DFT results

[PET-OMAD-S (machine-learned potential)] CaAg₃Ga₃ (space group P2₁/m, No. 11): volume of the unit cell (14 atoms) = 256.7 Å³
[r²SCAN] LaAgCdAs2 (space group P3m1): volume of the conventional unit cell (5 atoms) = 121.6 Å³
[r²SCAN] PbHfO3 (space group R3m): unit cell volume (hexagonal axes, Z = 3) = 215.9 Å³
[MACE-MPA-0 (machine-learned potential)] Pt₂CuAl (space group P4/mmm, No. 123): cell volume V = 56.36 Å³, number of atoms in the cell = 4
[r²SCAN] Sr₃O(O₂)₂ (space group Cm, No. 8): unit-cell volume (Z = 2) = 240.8 Å³
[r²SCAN] Sn3Ge2SiN8 (space group Pm): volume of the conventional unit cell (14 atoms) = 197.4 Å³
[MS2] B2NP (space group R3m): cell volume V (hexagonal axes, Z = 3) = 104.9 Å³
[PBEsol] Th₂ZrO₆ (space group P3̄m1, No. 164): conventional cell volume = 118.7 Å³, number of formula units Z = 1, volume per atom = 13.19 Å³